Computed values

## SrPtO3 (strontium platinum oxide) (Imma), (100) biaxial strain, ε = -1%
GGA-PBEsol results
strain-induced change in total energy: 2.459 meV atom⁻¹
average in-plane stress (σxx + σyy)/2 (tensile > 0): -3.222 GPa